Calculated properties

| formula | symmetry | system | theory | remark | result |
|---|---|---|---|---|---|
| MgAl2O4(100) deposited on RbMnF3(100) | - | - | r2SCAN+rVV10 | - | shortest distance across the interface 1.76 Å |
| Cd2SeTe | P-4m2 | +3% uniaxial strain along [100], other dimensions held | DFT (LDA) | doubtful: the gap is so narrow that the bands may be inverted | harmonic mean of the directional hole effective masses 0.079 m0 |
| In2Ti2O7 | C2/m, No. 12 | point defect Ti_In, optimal growth conditions for forming the defect | r2SCAN with HSE06 band edges | further charges may be stable | midgap formation energy -0.69 eV |
| Cd5MgSe4Te2 | P3m1, No. 156 | uniaxial [11-20] strain of +1.6% | DFT-HSE06 | - | V/N 30.7 Å³ per atom |
| YMg4S5 | I4/mmm | - | DFT-r2SCAN | - | Y-site V_zz 6.28 ×10²¹ V/m²; electric field gradient asymmetry η at the yttrium nucleus 0.00 |
| CaCuSb | P63/mmc | holes | HSE06+SOC | - | largest ratio of power factor to scattering time at room temperature 2.1 ×10¹⁰ W/(m K² s); largest ratio of power factor to scattering time at 600 K 7.8 ×10¹⁰ W/(m K² s); largest ratio of power factor to scattering time at 900 K 16 ×10¹⁰ W/(m K² s) |
| WAl2 | Cmcm | - | DFT-PBEsol | - | min. optical phonon freq. at Γ (imag. as negative) 124.3 1/cm |
| PbMo3O6(PO4)2 | P2_1/m, No. 11 | - | r2SCAN+U | - | calculated minimum direct band gap 1.83 eV; calculated electronic band gap E_g with SOC included 1.78 eV |
| Sc2NiZn3 | R-3m | - | rSCAN | doubtful: it includes the strain energy of another functional's geometry | formation enthalpy -0.42 eV per atom |
| Ti3SiC2 | P6_3/mmc, No. 194 | 300 K | DFT-r2SCAN | - | third- to second-order force ratio F_3/F_2 in percent at classical thermal displacements 12; percentage share of four-phonon interactions in the scattering of heat-conducting phonons 4; percent of lattice heat conduction due to interband phonon tunneling 1 |
| CaLa2Pd4Al3 | P-4m2, No. 115 | - | DFT-r2SCAN | - | free-carrier plasma energy without interband screening 3.58 eV; minimum unscreened plasma energy over polarizations 2.50 eV; lowest plasmon frequency 11.75 eV; plasmonic quality factor −ε_1/ε_2 at 633 nm 0.39; solar absorptance at zero transmittance 38 %; luminous transmittance of a 10 nm thick film 39 % |
| anatase TiO2 | I41/amd | Mo on Ti's site, in the growth that favours it most | r2SCAN with HSE06 band edges | further charges may be stable | midgap formation energy -1.63 eV |
| Sr4HfO6 | R-3c, No. 167 | p-type carriers | r2SCAN+SOC | The holes are so heavy that they may hop rather than move in bands, which the calculation assumes | thermoelectric power at 900 K and a carrier density of 1e+18 cm⁻³ 866 μV/K; thermoelectric power at 900 K and a carrier density of 1e+19 cm⁻³ 668 μV/K; thermoelectric power at 900 K and a carrier density of 1e+20 cm⁻³ 469 μV/K; thermoelectric power at 900 K and a carrier density of 1e+21 cm⁻³ 273 μV/K |
| BaSrRhO3 | C2/m, No. 12 | - | WC | - | mean density of states in a window of roughly ±0.4 eV centred on E_F 0.439 states/eV per atom |
| Cu2CdGeSeS3 | Cm | Cm order with 50% unlike pairs | DFT-r2SCAN | - | V/N 20.6 Å³ per atom |
| InSbTe2 | R-3m, No. 166 | - | r2SCAN+rVV10 | - | formation enthalpy -0.20 eV per atom |
| alpha-MoCl2 | - | - | r2SCAN+U+rVV10 | - | m_h* (∥ a) 5.5 m0; m_h* along c 8.1 m0; b-axis hole effective mass 14 m0 |
| LaVO4 | I4_1/a, No. 88 | - | DFT-r2SCAN | - | min. optical phonon freq. at Γ (imag. as negative) 105.6 1/cm |
| BaMnO(BO3) | Pnma, No. 62 | - | r2SCAN+U shifted to the HSE06 gap | - | direct-transition absorption onset at α = 1 × 10⁴ cm⁻¹ 3.77 eV; calculated onset energy in excess of the band gap E_g 0.33 eV; direct-transition absorption onset at α = 10 × 10⁴ cm⁻¹ 4.18 eV; α_direct at λ = 589 nm 0.00 per μm; ideal solar cell efficiency for a 0.5 μm thick absorber with direct absorption only 0.5 % |
| Ba2GeAs2 | P21/c | - | r2SCAN+rVV10 | - | Ge-site V_zz 9.36 ×10²¹ V/m²; electric field gradient asymmetry η at the germanium nucleus 0.57; Ge quadrupolar coupling magnitude 44.4 MHz; highest NQR transition frequency for Ge 7.20 MHz |
| Cd2HgZn3Se6 | P3m1, No. 156 | - | vdW-DF-C09 | - | CBM effective mass 0.05 m0 |
| CaCd2As2(0001) deposited on Bi2Te3(0001) | - | - | r2SCAN+rVV10 | - | work of interfacial separation 0.46 J/m2; shortest distance across the interface 3.01 Å |
| CaLaPt4 | F-43m | - | DFT-r2SCAN | - | V/N 19.3 Å³ per atom |
| MgAu2SnSSe3 | Cm, No. 8 | - | DFT-r2SCAN | - | min. optical phonon freq. at Γ (imag. as negative) -43.92 1/cm |